DFT results

[MACE-MPA-0 (machine-learned potential)] Nb₅WC₃ in P3m1: shear modulus (Hill average) = 84.10 GPa, Young's modulus (Hill average) = 225.8 GPa, elastic constant C11 = 400.4 GPa, elastic constant C12 = 168.9 GPa, elastic constant C13 = 153.1 GPa, elastic constant C33 = 404.1 GPa
[DFT (r2SCAN)] Y₂Pd₃ZnSn₄ in P4̄m2: interband ε2 (0.5 eV) = 51, interband ε2 (0.75 eV) = 39, interband ε2 (1 eV) = 23, interband ε2 (1.25 eV) = 19, interband ε2 (1.5 eV) = 15, interband ε2 (2 eV) = 18
[DFT (r2SCAN)] Y₃SnN₄ in Pm3̄m: bulk modulus = 156 GPa
[hybrid DFT (HSE06)] TiPt₅P in P4/mmm: volume = 15.0 Å³/atom
[DFT (r2SCAN)] Sn2Zn3Te5 in I-4m2: density = 5.153 g/cm³, mean distance to the nearest neighbour = 2.754 Å, lattice constant a = 4.439 Å, lattice constant c = 35.04 Å, mean distance from the Sn site to its 4 nearest neighbours = 3.095 Å
[DFT (r2SCAN)] Tm₄Ni₂InGe₄ in C2/m: interband ε2 (0.5 eV) = 38, interband ε2 (0.75 eV) = 22, interband ε2 (1 eV) = 24, interband ε2 (1.25 eV) = 25, interband ε2 (1.5 eV) = 22, interband ε2 (2 eV) = 21
[hybrid DFT (HSE06)] CaMn2As2 in I4/mmm: calculated band gap = 0.71 eV
[HSEsol] Mg14Cd6Zn14SnSe35 in Cm: volume = 24.9 Å³/atom
[DFT (r2SCAN)] NaBi₂SbO₆ in R3: energy above hull = 28 meV/atom, cohesive energy = 4.03 eV/atom, density = 7.69 g/cm³, formation energy with spin-orbit coupling = -1.409 eV/atom
[r²SCAN+rVV10] amorphous Si93O7 at 2.329 g/cm³ (remark: a learned potential made the glass): Cahill-Pohl minimum thermal conductivity at 300 K = 1.0 W/(m K), Cahill-Pohl minimum thermal conductivity at high temperature = 1.3 W/(m K), longitudinal speed of sound = 7.60 km/s, transverse speed of sound = 4.43 km/s
[DFT (r2SCAN)] ZrGeAs in Pnma: permittivity at 633 nm (ε1) = 15, permittivity at 633 nm (ε2) = 14
[r²SCAN+U] Ni₂InGaO₅ in P2₁/c: density = 7.04 g/cm³, energy above competing phases = 77 meV/atom
[strained cells' levels (r²SCAN, without spin-orbit coupling)] SrCa(O₂)₂ in C2: electrons' deformation potential = 1.1 eV
[r²SCAN+rVV10] Na₂PaU₂S₆ in C2/m: mean Bader charge (Na) = 0.87 e, mean Bader charge (Pa) = 2.15 e, mean Bader charge (U) = 1.94 e, mean Bader charge (S) = -1.29 e
[DFT (r2SCAN)] La₂PdGe₃ in Fmmm: field gradient Vzz (Pd) = 8.33 ×10²¹ V/m², field gradient's asymmetry (Pd) = 0.03, quadrupole coupling size (Pd) = 133 MHz, highest NQR line (Pd) = 39.9 MHz
[r²SCAN+rVV10] Ba3GeCl2 in Immm: quadrupole coupling size (Cl) = 1.81 MHz, highest NQR line (Cl) = 0.945 MHz
[r²SCAN+rVV10] YI3 in R-3: nearest neighbours (Y–I) = 3.03 Å
[DFT (r2SCAN)] LaHTe in P6̄m2: formation energy = -1.49 eV/atom
[r²SCAN+rVV10] FrLiS in P4/nmm: mean Bader charge (Fr) = 0.73 e, mean Bader charge (Li) = 0.88 e, mean Bader charge (S) = -1.61 e
[r²SCAN+rVV10] C₉H₁₀N₂O₄S in P2₁: electrons per atom (filled shells, C 2p) = 2.5, band centre from the valence band top (filled shells, C 2p) = -5.11 eV, electrons per atom (filled shells, H 1s) = 0.6, band centre from the valence band top (filled shells, H 1s) = -6.50 eV, electrons per atom (filled shells, O 2p) = 4.5, band centre from the valence band top (filled shells, O 2p) = -3.57 eV
[DFT (PBEsol)] PuIn in P4/mmm (remark: doubtful): formation energy = -0.38 eV/atom
[PET-MAD-S 1.6 (machine-learned potential)] ZrTl₆ in Fm3̄m: volume = 27.7 Å³/atom
[r²SCAN+SOC] Ca₂ScSe₃ in Immm: density of states within about 0.2 eV of the Fermi level = 0.406 states/eV per atom
[r²SCAN+rVV10] cubic V₃Sn (100)/c-BN (100) interface, fit 2 (remark: this method failed a lab check: work of separation): work of separation = 4.10 J/m²
[DFT (r2SCAN)] SrIr₂GaSi in P4/nmm: quadrupole coupling size (Ga) = 7.48 MHz, highest NQR line (Ga) = 3.74 MHz, field gradient Vzz (Si) = -1.98 ×10²¹ V/m², field gradient's asymmetry (Si) = 0.00
[r²SCAN+rVV10] NiAl(110) on TaN-ended TaN(10−11) (tungsten carbide structure): work of separation = 2.73 J/m², work of adhesion (at most twice the metal's surface energy) = 2.73 J/m², contact angle = 68 degrees, spacing = 2.17 Å
[r²SCAN+SOC] Zn₃In₂Te₆ in R3, electron carriers: Seebeck coefficient at 600 K (doping 1e+18 per cm³) = -389 μV/K, Seebeck coefficient at 600 K (doping 1e+19 per cm³) = -220 μV/K, Seebeck coefficient at 600 K (doping 1e+20 per cm³) = -161 μV/K, Seebeck coefficient at 600 K (doping 1e+21 per cm³) = -88 μV/K
[PET-MAD-S 1.6 (machine-learned potential)] SnGe₄C in P3m1: elastic constant C44 = 34.54 GPa, Poisson's ratio (Hill average) = 0.289, Vickers hardness (empirical estimate) = 5.091 GPa, longitudinal speed of sound in a polycrystal = 4.529 km/s, transverse speed of sound in a polycrystal = 2.465 km/s, elastic Debye temperature = 296.7 K
[DFT (r2SCAN)] BaNiIn6 in P4/mmm: reflectance (450 nm) = 61 %, reflectance (550 nm) = 62 %, reflectance (633 nm) = 57 %, reflectance (650 nm) = 56 %
[r²SCAN+rVV10] AlCr₂Te₄ in Fd3̄m: nearest neighbours (Al–Te) = 2.65 Å, nearest neighbours (Cr–Te) = 2.77 Å
[DFT (r2SCAN)] Hf₂VMn₃ in R3̄m: unscreened plasma energy of free electrons = 2.65 eV, least unscreened plasma energy over polarisations = 2.57 eV, lowest plasmon = 18.56 eV, sunlight absorbed by an opaque piece = 43 %, daylight through a 10 nm film = 18 %, width of hyperbolic range = 0.00 eV
[MACE-MPA-0 (machine-learned potential)] LaMo2Si2C in P4/mmm: volume = 16.7 Å³/atom